## BiGaSe (space group P3m1)
r2SCAN+rVV10 results
unscreened intraband plasma energy: 5.09 eV
smallest principal Drude plasma energy ħω_p: 0.25 eV
energy of the lowest plasmon mode: 1.78 eV
interband absorption edge: 1.63 eV
energy width of the transparent range above the plasmon: 0.00 eV
solar energy absorption of an opaque layer: 50 %

## Y-Ni-Cu compound Y5NiCu4 (space group P4/mmm, tetragonal)
r2SCAN results
unscreened intraband plasma energy: 4.83 eV
smallest principal Drude plasma energy ħω_p: 4.12 eV
energy of the lowest plasmon mode: 12.18 eV
plasmonic FOM (−Re ε/Im ε) at 633 nm: 0.45
solar energy absorption of an opaque layer: 39 %
visible light transmittance of a 10 nm film: 49 %